First-principles data

crystal, symmetry, theory, average static dielectric constant, mean energy ⟨ħω⟩ of the polar phonon modes [meV], mean energy of the phonon modes ⟨Eph⟩ [meV]
InAlN2, Pna21, r²SCAN, 10.2, 83, 54
orthorhombic ordered Mg₀.₅Cd₀.₅Te, "Pmn2₁, #31", r²SCAN, 8.6, 25, 16
triclinic BaSi₇P₁₀, "P1, #1", r²SCAN, 13.7, 24, 37
orthorhombic ordered Sc₀.₅Al₀.₅N, "Pmc2₁, #26", r²SCAN, 11.7, 93, 56